Calculated properties

| crystal | symmetry | system | measured | method | remark | result |
|---|---|---|---|---|---|---|
| CsCrF$_{3}$ | I4/mcm, No. 140 | - | - | r2SCAN+U | - | valence-band separation E$_{v1}$ − E$_{v2}$ within the VBM spin channel 0.07 eV |
| NH$_{4}$CuCl$_{3}$ | P$\bar{4}$m2, No. 115 | - | - | r²SCAN | - | distance between the nearest nitrogen and hydrogen atoms 1.03 Å; distance between the nearest copper and chlorine atoms 2.37 Å; distance between the nearest hydrogen and chlorine atoms 2.37 Å |
| YPtGe$_{2}$ | Immm, No. 71 | holes | - | HSE06 + spin-orbit coupling | - | maximum PF/τ at room temperature 0.60 ×10¹⁰ W/(m K² s); maximum PF/τ at 600 K 2.4 ×10¹⁰ W/(m K² s); maximum PF/τ at 900 K 4.5 ×10¹⁰ W/(m K² s) |
| Pa$_{3}$Cr$_{2}$Si$_{3}$ | Cmcm, No. 63 | - | - | r²SCAN | - | mean atomic volume 19.0 Å³/atom |
| TiPt$_{6}$Sn | P4/mmm, No. 123 | neutral Ti vacancy defect (VTi), 32-atom cell, from the pure elements | - | optPBE-vdW | doubtful: it includes the strain energy of another functional's geometry | ΔE$_{f}$ 3.43 eV |
| α-caustic soda | - | holes | - | HSE06 + spin-orbit coupling | - | maximum PF/τ at room temperature 29 ×10¹⁰ W/(m K² s); maximum PF/τ at 600 K 58 ×10¹⁰ W/(m K² s); maximum PF/τ at 900 K 75 ×10¹⁰ W/(m K² s) |
| 2H-MoSe2 | P63/mmc | interstitial Se | - | r2SCAN+rVV10 with HSE06 band edges | further charges may be stable | (0/-2) thermodynamic transition level above the valence band edge 1.30 eV; (0/-2) thermodynamic transition level below the conduction band edge 0.09 eV |
| PdAuGa$_{4}$ | I4$_{1}$/amd, No. 141 | - | - | r²SCAN | - | imaginary part of the dielectric constant due to interband transitions at 0.5 eV 39; imaginary part of the dielectric constant due to interband transitions at 0.75 eV 37; imaginary part of the dielectric constant due to interband transitions at 1 eV 28; imaginary part of the dielectric constant due to interband transitions at 1.25 eV 17; imaginary part of the dielectric constant due to interband transitions at 1.5 eV 13; imaginary part of the dielectric constant due to interband transitions at 2 eV 12 |
| Au2Al | Pnma | - | - | r²SCAN | - | single-crystal elastic constant C11 189 GPa; single-crystal elastic constant C12 111 GPa; single-crystal elastic constant C13 102 GPa; single-crystal elastic constant C22 159 GPa; single-crystal elastic constant C23 122 GPa; single-crystal elastic constant C33 218 GPa |
| Ga$_{3}$Al$_{4}$P$_{3}$As$_{4}$ | R3m, No. 160 | on the lattice of In3Al4P3As4 | - | HSE12s | - | calculated lowest direct bandgap 1.527 eV |
| FePdNi | P-6m2 | - | - | EAM (force field) | - | isotropic shear modulus μ (Hill approximation) 33.19 GPa; Hill Young's modulus E$_{H}$ 92.59 GPa; ΔE (vs. C2/m phase) 60.08 meV/atom; Hill-averaged Poisson ratio 0.395; speed of sound (longitudinal, polycrystalline) 4.452 km s⁻¹; polycrystalline transverse sound velocity 1.855 km s⁻¹ |
| β-gallium sesquiselenide | Cc, No. 9 | on the r2SCAN structure | band gap 1.98 eV (β, 300 K, electrical) | HSE06 | - | calculated smallest direct gap 2.11 eV |
| La$_{7}$Rh$_{5}$ | C2/m, No. 12 | - | - | r²SCAN | - | Bader partial charge averaged over La sites 1.22 e; Bader partial charge averaged over Rh sites -1.70 e |
| PtZn3 | Pmmn | - | - | r²SCAN | - | spectral reflectance R(λ) at 450 nm 43 %; spectral reflectance R(λ) at 550 nm 67 %; spectral reflectance R(λ) at 633 nm 73 %; spectral reflectance R(λ) at 650 nm 74 % |
| Li2SiS3 | Cmc21 | at 4 GPa | - | r²SCAN | - | wavenumber of the lowest-lying optical phonon at the Brillouin zone centre (negative if imaginary) 88.97 cm-1; relative permittivity ε$_{r}$ (electronic contribution, averaged over directions) 4.244; long-wavelength refractive index n$_{∞}$ averaged over polarisation directions 2.060 |
| Ta$_{7}$Se$_{2}$S | C2/m, No. 12 | - | - | r2SCAN+rVV10 | - | mean atomic volume 17.9 Å³/atom |
| HgP$_{2}$ | R3m, No. 160 | - | - | r2SCAN+rVV10 | - | rms vibrational amplitude of mercury along a single axis at T = 298 K 0.232 Å; rms vibrational amplitude of phosphorus along a single axis at T = 298 K 0.120 Å |
| β-Ga$_{1.75}$Al$_{0.25}$O$_{3}$/β-Ga$_{1.75}$In$_{0.25}$O$_{3}$ heterojunction, pseudomorphic on β-Al$_{0.5}$Ga$_{1.5}$O$_{3}$(010) | - | - | - | a dielectric-dependent hybrid + spin-orbit coupling | this method failed a lab check: barrier for holes | valence-band edge of β-Ga1.75Al0.25O3 above that of β-Ga1.75In0.25O3 0.022 eV |
| Zn$_{2}$TeSe | P3m1, No. 156 | - | - | r2SCAN and r2SCAN+rVV10 | - | largest component of the Pockels tensor 3.41 pm/V; maximum electro-optic figure of merit n³r 65.7 pm/V; highest n³r normalized by the relative permittivity in the field direction 6.50 pm/V |
| Mg$_{2}$Ag$_{5}$Al$_{5}$ | Pmmm, No. 47 | - | - | r²SCAN | - | (ρλ)_max (worst transport axis) 18.8 ×10⁻¹⁶ Ω m² |
| Zr$_{3}$GeO$_{8}$ | I$\bar{4}$2m, No. 121 | - | - | r²SCAN | - | mean linear CTE at room temperature 6.4 ×10⁻⁶ K⁻¹; mean coefficient of linear thermal expansion from 300 to 1000 K 7.6 ×10⁻⁶ K⁻¹; mean linear CTE at room temperature (full QHA) 6.6 ×10⁻⁶ K⁻¹; Gruneisen constant at room temperature 1.46; thermal pressure coefficient at room temperature 4.0 MPa/K; zero-point volume expansion 0.65 % of volume |
| Ba$_{2}$Pt$_{4}$Ga$_{3}$Sb | P$\bar{4}$m2, No. 115 | - | - | r²SCAN | - | heat of formation -0.88 eV/atom |
| Sr$_{5}$Ca$_{3}$Co$_{6}$Fe$_{2}$O$_{24}$ | P1, No. 1 | - | - | HSE06 | - | calculated band gap in one spin channel 1.88 eV |
| LiSbSe2 | Fd-3m | - | - | r2SCAN+rVV10 | - | density 5.20 g/cm³; energy above the convex hull of competing phases 10 meV/atom; energy of cohesion 3.15 eV/atom |
| Hf$_{2}$Co$_{3}$Sn$_{2}$ | R3m, No. 160 | - | - | r²SCAN | - | N_5d(E$_{F}$) of Hf in states/(eV·Hf atom) 0.47; N_3d(E$_{F}$) of Co in states/(eV·Co atom) 0.69; N_5s(E$_{F}$) of Sn in states/(eV·Sn atom) 0.012; N_5p(E$_{F}$) of Sn in states/(eV·Sn atom) 0.27 |
| RbK2ScV2O8 | P-3m1 | - | - | r²SCAN | - | electron effective mass 1.60 mₑ |
| interface between Be$_{5}$Au and AlGaSb$_{2}$(110) | - | - | - | r²SCAN | - | interface energy 0.87 J m-2 |
| wurtzite BeSe | P63mc | - | - | r²SCAN | - | mean atomic volume 17.3 Å³/atom |
| Ba$_{2}$ZnGaAsO$_{3}$ | P4/nmm, No. 129 | - | - | HSE06+D3 | - | mean atomic volume 16.7 Å³/atom |
| CaBe2Ge2-type PrNi$_{2}$As$_{2}$ | - | - | - | r²SCAN | - | density of states at the Fermi level 0.35 per eV per atom |
| CrZn | P4/mmm, No. 123 | - | - | vdW-DF-cx | not the ground state; doubtful | mean atomic volume 12.2 Å³/atom |
| Mo$_{5}$Al | Cmmm, No. 65 | - | - | EAM (force field) | - | wavenumber of the lowest-lying optical phonon at the Brillouin zone centre (negative if imaginary) 125.6 cm-1 |